| compound | symmetry | functional | O 2p electron count per atom (filled states) | centroid of the occupied O 2p PDOS (E_VBM = 0) [eV] |
|---|---|---|---|---|
| trirubidium hydrogen diselenate (Rb3HSe2O8) | C2/c, no. 15 | DFT (r2SCAN) | 4.9 | -1.77 |